DFT results

With r2SCAN with HSE06 band edges, we obtain for a N self-interstitial (N(i)) in monoclinic Hf3O3N2 in Cm, no. 8 (optimal growth conditions for forming the defect) (remark: further charges may be stable) a formation energy with Fermi level at valence band top (charge -1) of 5.43 eV.
With r2SCAN with HSE06 band edges, we obtain for Si on Mg's site in MgCdSi2As4 in I-4 (in the growth that favours it most) a formation energy with Fermi level at valence band top (charge +2) of -0.14 eV, a formation energy with Fermi level at valence band top (charge +1) of 0.78 eV, a formation energy with Fermi level at valence band top (charge 0) of 1.98 eV, a formation energy with Fermi level at valence band top (charge -1) of 4.05 eV and a formation energy with Fermi level at valence band top (charge -2) of 6.22 eV.
Calculations on a vacant P site (VP) in orthorhombic Sr3P4 in Fdd2, no. 43 (16b lattice site, (x, y, z) = (0.09, 0.17, 0.99), growth limit where this defect forms most easily) with r2SCAN+rVV10 with HSE06 band edges (remark: further charges may be stable) yield a formation energy with Fermi level at valence band top (charge +2) of 0.44 eV and a formation energy with Fermi level at valence band top (charge +1) of 0.16 eV.
Calculations on N on Te's site in Cu2SiTe3 in Cc (site 4a at 0.38 0.08 0.13, in the growth that favours it most) with r2SCAN+rVV10 with HSE06 band edges yield a formation energy with Fermi level at valence band top (charge 0) of 3.12 eV and a formation energy with Fermi level at valence band top (charge -1) of 3.15 eV.